DFT results

At the DFT-r2SCAN level, CaCuP$_4$O$_{12}$ [C2/c, No. 15] shows a formation energy relative to the convex hull of 12 meV atom⁻¹, a crystal binding energy relative to isolated atoms of 5.31 eV/atom and a density of 3.06 g/cm3.

According to r²SCAN+rVV10, BaPtBi [P$\bar{6}$m2, No. 187] has a partial DOS of Ba 5d states at E$_F$ per eV and Ba atom of 0.39, a partial DOS of Pt 5d states at E$_F$ per eV and Pt atom of 0.51, a partial DOS of Bi 6s states at E$_F$ per eV and Bi atom of 0.026 and a partial DOS of Bi 6p states at E$_F$ per eV and Bi atom of 0.90.

At the DFT-r2SCAN level, BaPtSnSi2 [I4mm] shows a ρλ figure of merit along the worst transport axis of 25.7 ×10⁻¹⁶ Ω m².

At the r²SCAN+U and HSE06 level, Bi$_2$MnGaO$_6$ [P1, No. 1] (remark: signs depend on the cell's orientation) shows a piezoelectric coefficient e31 of -0.70 C m⁻², a piezoelectric coefficient e32 of -0.04 C m⁻², a piezoelectric coefficient e33 of -3.25 C m⁻², a piezoelectric coefficient e34 of -0.42 C m⁻², a piezoelectric coefficient e35 of 0.20 C m⁻² and a piezoelectric coefficient e36 of 0.10 C m⁻².